Simulation summary

Sn-119 Mossbauer data on monoclinic AuSnSe4 in C2/m was studied in r²SCAN+rVV10, where its chemical isomer shift of tin relative to SnO2 or CaSnO3 equals 1.58 mm/s, its quadrupole splitting (QS) at the Sn site equals -0.34 mm/s, its Sn-site V_zz equals 4.14 ×10²¹ V/m² and its asymmetry parameter η of the Sn EFG tensor equals 0.05.
Sn-119 Mossbauer data on monoclinic LaSnTe3 in C2/m was studied in r²SCAN+rVV10, where its chemical isomer shift of tin relative to SnO2 or CaSnO3 equals 3.38 mm/s, its quadrupole splitting (QS) at the Sn site equals 1.18 mm/s, its Sn-site V_zz equals -14.2 ×10²¹ V/m² and its asymmetry parameter η of the Sn EFG tensor equals 0.07.
The 119Sn Mössbauer spectrum of MgCoSnO4 in Imma was studied in r2SCAN meta-GGA, where its chemical isomer shift of tin relative to SnO2 or CaSnO3 equals 0.26 mm/s, its quadrupole splitting (QS) at the Sn site equals 0.79 mm/s, its Sn-site V_zz equals -8.82 ×10²¹ V/m² and its asymmetry parameter η of the Sn EFG tensor equals 0.72.
Sn-119 Mossbauer data on monoclinic PtSnF6 in C2/m was studied in r²SCAN+rVV10, where its chemical isomer shift of tin relative to SnO2 or CaSnO3 equals -0.10 mm/s, its quadrupole splitting (QS) at the Sn site equals 1.83 mm/s, its Sn-site V_zz equals -22.1 ×10²¹ V/m² and its asymmetry parameter η of the Sn EFG tensor equals 0.06.
The 119Sn Mössbauer spectrum of Sr2AlSnS5 in Cmc21 was studied in r2SCAN meta-GGA, where its chemical isomer shift of tin relative to SnO2 or CaSnO3 equals 2.69 mm/s, its quadrupole splitting (QS) at the Sn site equals 0.48 mm/s, its Sn-site V_zz equals -5.72 ×10²¹ V/m² and its asymmetry parameter η of the Sn EFG tensor equals 0.35.
Within r2SCAN meta-GGA, Sn-119 Mossbauer data on triclinic CsGaSn2F8 in P-1 is found to have a chemical isomer shift of tin relative to SnO2 or CaSnO3 of 3.32 mm/s, a quadrupole splitting (QS) at the Sn site of 2.07 mm/s, a Sn-site V_zz of -24.6 ×10²¹ V/m² and an asymmetry parameter η of the Sn EFG tensor of 0.29.
Sn-119 Mossbauer data on tetragonal Ca2InSn in P4/mmm was studied in r2SCAN meta-GGA, where its chemical isomer shift of tin relative to SnO2 or CaSnO3 equals 2.24 mm/s, its quadrupole splitting (QS) at the Sn site equals 0.11 mm/s, its Sn-site V_zz equals -1.39 ×10²¹ V/m² and its asymmetry parameter η of the Sn EFG tensor equals 0.00.
Within r2SCAN meta-GGA, Sn-119 Mossbauer data on orthorhombic LaInGaSn in Pmmm is found to have a chemical isomer shift of tin relative to SnO2 or CaSnO3 of 2.28 mm/s, a quadrupole splitting (QS) at the Sn site of -1.44 mm/s, a Sn-site V_zz of 17.4 ×10²¹ V/m² and an asymmetry parameter η of the Sn EFG tensor of 0.05.
Within r2SCAN meta-GGA, Sn-119 Mossbauer data on rhombohedral Mn2Cu4InSn in R-3m is found to have a chemical isomer shift of tin relative to SnO2 or CaSnO3 of 1.44 mm/s, a quadrupole splitting (QS) at the Sn site of -0.02 mm/s, a Sn-site V_zz of 0.20 ×10²¹ V/m² and an asymmetry parameter η of the Sn EFG tensor of 0.00.
The 119Sn Mössbauer spectrum of SnP2O6 in P21/c was studied in r²SCAN+rVV10, where its chemical isomer shift of tin relative to SnO2 or CaSnO3 equals 3.66 mm/s, its quadrupole splitting (QS) at the Sn site equals 1.61 mm/s, its Sn-site V_zz equals -19.4 ×10²¹ V/m² and its asymmetry parameter η of the Sn EFG tensor equals 0.08.
Within r2SCAN meta-GGA, the 119Sn Mössbauer spectrum of GdSnGe in Cmcm is found to have a chemical isomer shift of tin relative to SnO2 or CaSnO3 of 2.11 mm/s, a quadrupole splitting (QS) at the Sn site of 1.57 mm/s, a Sn-site V_zz of -18.8 ×10²¹ V/m² and an asymmetry parameter η of the Sn EFG tensor of 0.18.
Within r²SCAN+rVV10, Sn-119 Mossbauer data on monoclinic Ag2CdSnSe2S2 in C2 is found to have a chemical isomer shift of tin relative to SnO2 or CaSnO3 of 1.55 mm/s, a quadrupole splitting (QS) at the Sn site of -0.05 mm/s, a Sn-site V_zz of 0.59 ×10²¹ V/m² and an asymmetry parameter η of the Sn EFG tensor of 0.83.
Within r2SCAN meta-GGA, Sn-119 Mossbauer data on trigonal Ti4Sn2CO in P-3m1 is found to have a chemical isomer shift of tin relative to SnO2 or CaSnO3 of 2.02 mm/s, a quadrupole splitting (QS) at the Sn site of 2.29 mm/s, a Sn-site V_zz of -27.6 ×10²¹ V/m² and an asymmetry parameter η of the Sn EFG tensor of 0.00.
Within r2SCAN meta-GGA, Sn-119 Mossbauer data on monoclinic CaCu2Sn2 in C2/m is found to have a chemical isomer shift of tin relative to SnO2 or CaSnO3 of 1.92 mm/s, a quadrupole splitting (QS) at the Sn site of 1.77 mm/s, a Sn-site V_zz of -19.3 ×10²¹ V/m² and an asymmetry parameter η of the Sn EFG tensor of 0.84.
Within r2SCAN meta-GGA, the 119Sn Mössbauer spectrum of Ni8Sn2Ge in Immm is found to have a chemical isomer shift of tin relative to SnO2 or CaSnO3 of 1.30 mm/s, a quadrupole splitting (QS) at the Sn site of 0.34 mm/s, a Sn-site V_zz of -4.02 ×10²¹ V/m² and an asymmetry parameter η of the Sn EFG tensor of 0.30.
Sn-119 Mossbauer data on tetragonal Pt6ZnSn in P4/mmm was studied in r2SCAN meta-GGA, where its chemical isomer shift of tin relative to SnO2 or CaSnO3 equals 1.50 mm/s, its quadrupole splitting (QS) at the Sn site equals -0.15 mm/s, its Sn-site V_zz equals 1.81 ×10²¹ V/m² and its asymmetry parameter η of the Sn EFG tensor equals 0.00.
Sn-119 Mossbauer data on orthorhombic SrPtSn in Pnma was studied in r2SCAN meta-GGA, where its chemical isomer shift of tin relative to SnO2 or CaSnO3 equals 1.84 mm/s, its quadrupole splitting (QS) at the Sn site equals -0.67 mm/s, its Sn-site V_zz equals 7.21 ×10²¹ V/m² and its asymmetry parameter η of the Sn EFG tensor equals 0.87.